DFT-r2SCAN run on monoclinic Hf4MgSe8 [C2/m, No. 12] finished: average volume per atom = 24 A^3/atom
DFT-r2SCAN run on hexagonal HfSb [P6_3/mmc, No. 194] finished: average Bader volume of Hf = 16.4 Å3, average Bader volume of Sb = 33.3 Å3
DFT-r2SCAN run on BaSiF [R-3m] finished: formation energy per atom = -2.2 eV/atom
r2SCAN+D3(BJ)-ATM run on Ca4AsSeSCl [I-4m2], +1% uniaxial strain along [100] finished: lowest ω_opt(Γ) (< 0 if imaginary) = 94.05 cm-1, average high-frequency dielectric constant = 5.295, isotropically averaged refractive index n(λ → ∞) = 2.301
BEEF-vdW run on tetragonal Al2CuNi [P4/mmm, No. 123] finished: mean density of states in a window of roughly ±0.2 eV centred on EF = 0.243 states/eV per atom, ⟨vF⟩ = 9.115 10⁵ m/s, Hill-averaged shear modulus GH = 60.53 GPa, Young's modulus E in the Hill approximation = 158.2 GPa, C11 = 250.9 GPa, C12 = 38.31 GPa
DFT-r2SCAN run on orthorhombic InRh2Y6 [Immm, No. 71] finished: wavelength of the reflectance dip = 620 nm, dip reflectance = 52 %
DFT-HSE06 run on rhombohedral Ga5N2P2Sb(11-20) surface [R3m, No. 160], 5.5 Å thick layer finished: calculated direct gap Eg,dir = 0.719 eV
DFT-r2SCAN run on monoclinic Ti4CaS8 [C2/m, No. 12] finished: elastic constant C11 = 131 GPa, elastic constant C12 = 30.6 GPa, elastic constant C13 = 19.9 GPa, elastic constant C22 = 132 GPa, elastic constant C23 = 19.8 GPa, elastic constant C33 = 62.9 GPa
MACE-MPA-0 (machine-learned potential) run on orthorhombic Hg4Se3S [Amm2, No. 38], ε_[010] = -3%, uniaxial finished: average volume per atom = 31 A^3/atom
DFT-PBEsol run on MgAuIn, (110) film, about 9 Å thick finished: work function Φ = 4.2 eV
DFT-r2SCAN run on monoclinic GaNa3S3 [P2_1/c, No. 14] finished: root mean square displacement (RMSD) of S along the crystallographic a axis at 298 K = 0.155 Å, root-mean-square displacement of sulfur atoms along b at 298 K = 0.135 Å, S c-axis RMS displacement at 298 K = 0.158 Å
DFT-r2SCAN run on monoclinic In2Pt2Sr [P2_1/m, No. 11] finished: density of states at the Fermi energy including spin-orbit interaction = 0.46 per eV per atom
DFT-r2SCAN run on orthorhombic SbAs3 [Pmm2, No. 25] finished: average volume per atom = 24 A^3/atom
r2SCAN+rVV10 run on tetragonal HfCs2I5Cl [I4mm, No. 107] finished: average Bader volume of Cs = 40.0 Å3, average Bader volume of Hf = 13.5 Å3, average Bader volume of I = 48.9 Å3, average Bader volume of Cl = 36.3 Å3
DFT-PBEsol run on tetragonal Cu4PdAg3Hf4 [I4mm, No. 107] finished: calculated E_gap = 0.0 eV
CHGNet 0.3.0 (machine-learned potential) run on cubic Cu3Te [Pm-3m, No. 221] finished: average volume per atom = 15 A^3/atom
r2SCAN+rVV10 with HSE06 band edges run on α-SnSe [Pnma], Li on Sn's site, in the growth that favours it most finished: E_form at the VBM (q = 0) = 0.85 eV, E_form at the VBM (q = -1) = 0.86 eV
r2SCAN+rVV10 run on triclinic C26H22Ag2F14O4S2 [P-1, No. 2] finished: elastic constant C44 = 7.3 GPa, elastic constant C55 = 3.8 GPa, elastic constant C66 = 6.6 GPa, elastic constant C14 = -0.1 GPa, elastic constant C15 = 2.3 GPa, elastic constant C16 = 0.1 GPa
AM05 run on monoclinic VMgSbO6 [Cm, No. 8] (remark: doubtful: it includes the strain energy of another functional's geometry) finished: formation energy per atom = -1.9 eV/atom
r2SCAN+SOC run on CaGaIO6 [P-31c] finished: VB spin splitting = 0.00 meV, valence-band spin-splitting coefficient α = 0.00 eV Å, magnitude of the conduction-band spin splitting = 0.00 meV, conduction-band spin-splitting coefficient α = 0.00 eV Å
r2SCAN+rVV10 run on TlPuI4 [C2/m] finished: magnetization M = 0.0 μ_B/atom
r2SCAN+U+rVV10 run on monoclinic iron(II) iodide (FeI2) [C2/m, No. 12], at 300 kelvin finished: median phonon mean free path for heat conduction = 9.8 nm, median speed of heat-carrying phonons = 1.6 km s⁻¹, median τ of heat-carrying phonons = 5.5 ps
PET-MAD-S 1.6 (machine-learned potential) run on orthorhombic GaInPSb [P222_1, No. 17] finished: average volume per atom = 27 A^3/atom
DFT-r2SCAN run on orthorhombic Zn3CdO4 [Pmn2_1, No. 31] finished: elastic constant C11 = 185 GPa, elastic constant C12 = 121 GPa, elastic constant C13 = 109 GPa, elastic constant C22 = 184 GPa, elastic constant C23 = 109 GPa, elastic constant C33 = 192 GPa
DFT-r2SCAN run on tetragonal AlZn2Fe5 [I4/mmm, No. 139] finished: formation energy per atom = -0.1 eV/atom
SCAN+rVV10 run on rhombohedral TiTaC [R3m, No. 160] finished: mean density of states in a window of roughly ±0.4 eV centred on EF = 0.619 states/eV per atom
HISS run on orthorhombic Al2Sc3Lu3N [Fmm2, No. 42] finished: calculated E_gap = 0.0 eV
r2SCAN+rVV10 run on CoAl(110) coating on corundum-type Al2O3(11−20) finished: interfacial separation = 1.71 Å
r2SCAN+rVV10 run on tetragonal Mg2NaKSb2 [P4mm, No. 99] finished: formation energy per atom = -0.7 eV/atom
r2SCAN+rVV10 run on monoclinic TcK2I4Cl2 [C2/m, No. 12] finished: unsigned on-site spin magnetic moment (Tc, w/ SOC) = 2.07 μ_B
r2SCAN+D3(BJ) run on orthorhombic phosphorus trifluoride (PF3) [Ama2, No. 40] finished: D_calc = 2.119 g/cm^3, ⟨dNN⟩ = 1.580 Å, minimum first-shell distance around P = 1.580 Å, longest center-to-vertex distance in the P coordination polyhedron = 1.583 Å
r2SCAN+rVV10 run on hexagonal Mo2TeSe3 [P-6m2, No. 187], at 600 kelvin finished: cubic anharmonicity of the forces at classical thermal amplitudes as a percentage of the harmonic term = 17, percentage contribution of four-phonon processes to the scattering of heat-carrying phonons = 4, percentage of lattice thermal conductivity from wave-like tunnelling = 1